DFT results

crystal	space group	method	real part of the relative permittivity at 633 nm	ε″(633 nm)
ZnSnBiSb	R3m	r2SCAN+rVV10	11	10
CeZn11	I41/amd	r2SCAN	-8.3	38
Pu2RuPb	P4/mmm	r2SCAN	-2.9	24
HfRh2Cu	Fm-3m	r2SCAN	-4.3	17
VFe5Al4	P4/mmm	r2SCAN	5.7	24
La2Ir3ZnAs4	P-4m2	r2SCAN	4.5	14
Nb2Rh6B	Fm-3m	r2SCAN	32	37
ZrPd8In2	C2/m	r2SCAN	-1.2	22
DyPtBi	F-43m	r2SCAN	18	20
Fe2MnGa	I4/mmm	r2SCAN	-7.0	16
Ba2In2As2P	C2/m	r2SCAN+rVV10	11	5.2
Ca2Ag4In3	Cmce	r2SCAN	-15	12
TiCo2Pd	P4/mmm	r2SCAN	16	41
Pd2Ag5Ga	Pbam	r2SCAN	-13	8.7
CaZr4Se8	R-3m	r2SCAN+rVV10	10	5.7
Ca2Ni4InSi3	P-4m2	r2SCAN	-5.8	11
BaAg3Ge	I4mm	r2SCAN	-1.1	21
SrPd5Sn3	Cmcm	r2SCAN	-7.1	14
La3PSe2	Immm	r2SCAN+rVV10	2.2	1.5
MgCu4Sb	F-43m	r2SCAN	-13	23
Ta4RhPt3	C2/m	r2SCAN	-0.29	34
La3Ge3Br2	C2/m	r2SCAN+rVV10	9.7	9.6
Ni8B2As	C2/m	r2SCAN	-6.8	21
NbFe4Co	F-43m	r2SCAN	-2.1	31